At the PBEsol level, monoclinic ScLiN2Cl2 (space group P2_1/c, No. 14) shows a volume of the conventional unit cell of 232.6 Å³ and a number of formula units Z of 2. According to PET-OMat-S (machine-learned potential), tetragonal TaTiVO6 (space group P4_2nm, No. 102) has a cell volume (Z = 2) of 202.5 Å³. According to LDA, cubic BiInRb2Br6 (space group Fm-3m, No. 225) has a unit-cell volume (40 atoms) of 1487 Å³. According to r²SCAN+rVV10, SrIF (space group P4/nmm) has a unit-cell volume of 158.3 Å³ and a number of formula units Z of 2.